Computed values

Crystal	Symmetry	Method	Density of states effective mass for electrons [m_0]	Effective density of states in the conduction band at 300 K [cm⁻³]	Energy difference between the first and second conduction bands [eV]	m$_{h}$ [m_0]	Hole DOS mass m$_{dh}$ [m_0]	Effective density of states in the valence band at 300 K [cm⁻³]
Na$_{2}$Lu$_{2}$B$_{2}$TeO$_{10}$	#14	r²SCAN	0.67	1.4e+19	0.65	20	21	2.5e+21
K$_{2}$Al$_{2}$As$_{2}$O$_{7}$	#164	r²SCAN	1.6	5.1e+19	0.80	5.7	15	1.5e+21